DFT results

La3Ge5(010) in Fdd2 | r2SCAN | work function 3.30 eV
RhTi2Se4 in C2/m | r2SCAN (remark: metallic, and in good metals electrons carry most of the heat) | bulk over shear modulus 1.88 | longitudinal sound speed 4.94 km/s | transverse sound speed 2.76 km/s | mean sound speed 3.07 km/s | Debye temperature 342 K | minimum lattice thermal conductivity 0.82 W/(m K)
HfPdAgSi2 in I-4m2 | PBEsol (remark: without LO-TO splitting) | highest zone-center phonon frequency 553 cm-1
Ta2Bi4O11 in P-1, V_O defect, Wyckoff 2i, x = 0.48, y = 0.45, z = 0.69, growth conditions giving the defect its lowest formation energy | r2SCAN with HSE06 band edges (remark: further charges may be stable) | formation energy with Fermi level at valence band top (charge +2) -3.45 eV | formation energy with Fermi level at valence band top (charge +1) -0.55 eV | formation energy with Fermi level at valence band top (charge 0) 2.09 eV
InKBr3 in P-3 | r2SCAN+rVV10 | vibrational free energy (50 K) 16 meV/atom | vibrational free energy (100 K) 7 meV/atom | vibrational free energy (200 K) -26 meV/atom | vibrational free energy (298 K) -70 meV/atom | vibrational free energy (600 K) -251 meV/atom | vibrational free energy (1000 K) -551 meV/atom
SnAg2SbSe4 in P2/m | rMS-RPBEl | calculated band gap 0.00 eV
BaNi2S4 in P21/m | r2SCAN | electrons per atom (filled shells, Ba 5p) 6.0 | band centre from the valence band top (filled shells, Ba 5p) -12.79 eV | electrons per atom (filled shells, Ni 3d) 8.7 | band centre from the valence band top (filled shells, Ni 3d) -1.45 eV | electrons per atom (filled shells, S 3p) 4.7 | band centre from the valence band top (filled shells, S 3p) -3.59 eV
Dy5Zn3 in I4/mcm, (111) surface | r2SCAN | surface energy 1.23 J/m2
rocksalt lanthanum nitride(311) in Fm-3m, terminated by half a plane of La over N, from the bulk band edges | HSE06 | surface electron affinity 1.69 eV
PtZrTiS6 in P3m1 | HSE06+D3(BJ) | lowest optical phonon at the zone centre (negative if imaginary) 35.49 cm⁻¹
Yb4Mg3H14 in P-62m | r2SCAN+SOC (remark: The undoped crystal's own electrons and holes change the coefficient by 10 μV/K or more up to 10¹⁹ per cm³ at 300 K, up to 10²¹ at 600 K and up to 10²¹ at 900 K, and the second set's often at heavier doping and lower temperature too. Those values, of which some even have their sign reversed, hang on the gap, and on giving electrons and holes the same relaxation time. r2SCAN usually makes a gap too narrow. HSE06 gives these bands a gap of 1.83 eV; The holes are so heavy that they may hop rather than move in bands, which the calculation assumes) | undoped conductivity over relaxation time (300 K) 0.017 ×10¹⁸ per Ω m s | undoped conductivity over relaxation time (600 K) 1.8 ×10¹⁸ per Ω m s | undoped conductivity over relaxation time (900 K) 8.4 ×10¹⁸ per Ω m s
Au6Ag5 in C2/m | r2SCAN | absorption of a small sphere in water (400 to 700 nm) 33 μm²/μm³ | absorption of a small sphere in water (700 to 1350 nm) 1.6 μm²/μm³